DFT results

We ran r2SCAN on Mg2CrIr5B2 (space group P4/mbm) and found that its E above hull is 0.0 meV per atom, its cohesive energy per atom is 5.96 eV atom⁻¹, its DOS at E_F is 0.20 per eV per atom, its unenhanced Sommerfeld coefficient γ is 4.8 mJ/(mol K²), its density is 13.9 g/cm^3 and its formation enthalpy with spin-orbit coupling is -0.454 eV atom⁻¹.
We ran PBEsol+DMFT on V3PtB4 (space group Pmmm) (+3% biaxial strain in the (001) plane) and found that its electronic specific-heat coefficient γ is 19.864 mJ/(mol K²).
When NiAg6Zn (space group P4/mmm) is calculated with PBEsol+DMFT, the electronic specific-heat coefficient γ is 15.264 mJ/(mol K²).
When Li4Au2CdGe (space group P-4m2) is calculated with r2SCAN, the E above hull is 4 meV per atom, the cohesive energy per atom is 2.72 eV atom⁻¹, the DOS at E_F is 0.28 per eV per atom, the unenhanced Sommerfeld coefficient γ is 5.20 mJ/(mol K²), the density is 7.99 g/cm^3 and the formation enthalpy with spin-orbit coupling is -0.470 eV atom⁻¹.
When PuCuAsF (space group P4/nmm) is calculated with r2SCAN, the E above hull is 0.0 meV per atom, the cohesive energy per atom is 4.62 eV atom⁻¹, the DOS at E_F is 0.10 per eV per atom, the unenhanced Sommerfeld coefficient γ is 0.92 mJ/(mol K²), the density is 10.09 g/cm^3 and the formation enthalpy with spin-orbit coupling is -1.872 eV atom⁻¹.
When MoSi4C5 (space group R3m) is calculated with PBEsol+DMFT, the electronic specific-heat coefficient γ is 3.10 mJ/(mol K²).
When Ag3Zn2Al6 (space group R-3m) is calculated with r2SCAN, the E above hull is 35 meV per atom, the cohesive energy per atom is 3.00 eV atom⁻¹, the DOS at E_F is 0.31 per eV per atom, the unenhanced Sommerfeld coefficient γ is 8.0 mJ/(mol K²) and the density is 5.80 g/cm^3.
When Sc2US4 (space group Cmcm) is calculated with r2SCAN, the E above hull is 18 meV per atom, the cohesive energy per atom is 5.72 eV atom⁻¹, the DOS at E_F is 0.31 per eV per atom, the unenhanced Sommerfeld coefficient γ is 5.18 mJ/(mol K²), the density is 5.23 g/cm^3 and the formation enthalpy with spin-orbit coupling is -2.086 eV atom⁻¹.
We ran r2SCAN on Ba3CaRh2O9 (space group C2/c) and found that its E above hull is 0.0 meV per atom, its cohesive energy per atom is 5.12 eV atom⁻¹, its DOS at E_F is 0.32 per eV per atom, its unenhanced Sommerfeld coefficient γ is 11.4 mJ/(mol K²) and its density is 6.06 g/cm^3.
We ran r2SCAN+rVV10 on amorphous Si55H45 at 2.042 g/cm³ (remark: a learned potential made the glass) and found that its vibrational entropy S_vib at 300 K is 1.68 k_B per atom and its zero-point energy per atom is 129 meV per atom.
We ran r2SCAN on MgAgP (space group P6_3/mmc) and found that its E above hull is 284 meV per atom, its cohesive energy per atom is 2.85 eV atom⁻¹, its DOS at E_F is 0.014 per eV per atom, its unenhanced Sommerfeld coefficient γ is 0.09 mJ/(mol K²) and its density is 4.99 g/cm^3.
We ran r2SCAN on Zr2CuP (space group P21/m) and found that its E above hull is 0.0 meV per atom, its cohesive energy per atom is 5.61 eV atom⁻¹, its DOS at E_F is 0.65 per eV per atom, its unenhanced Sommerfeld coefficient γ is 6.08 mJ/(mol K²) and its density is 6.73 g/cm^3.
When BaAg4 (space group Fmmm) is calculated with r2SCAN, the E above hull is 34 meV per atom, the cohesive energy per atom is 2.86 eV atom⁻¹, the DOS at E_F is 0.23 per eV per atom, the unenhanced Sommerfeld coefficient γ is 2.65 mJ/(mol K²) and the density is 7.57 g/cm^3.
When Ta2Ru3Ge (space group P4/mmm) is calculated with r2SCAN, the E above hull is 110 meV per atom, the cohesive energy per atom is 6.78 eV atom⁻¹, the DOS at E_F is 0.61 per eV per atom, the unenhanced Sommerfeld coefficient γ is 8.64 mJ/(mol K²), the density is 13.63 g/cm^3 and the formation enthalpy with spin-orbit coupling is -0.338 eV atom⁻¹.
When Ti9Ta3Sn3C8As3 (space group Pm) is calculated with a learned potential, harmonic, at constant volume, without any electrons' part, on a structure that the potential relaxed and DFT didn't, the harmonic heat capacity at 298 K by a learned potential is 510 J/(mol K).
When alpha-lithium ferrophosphate (LiFePO4) is calculated with r2SCAN+U, the constant-volume heat capacity at 50 K is 12.6 J/(mol K), the constant-volume heat capacity at 100 K is 46.9 J/(mol K), the constant-volume heat capacity at 200 K is 93.1 J/(mol K), the constant-volume heat capacity at 298 K is 119.7 J/(mol K), the constant-volume heat capacity at 600 K is 154.0 J/(mol K) and the constant-volume heat capacity at 1000 K is 165.9 J/(mol K).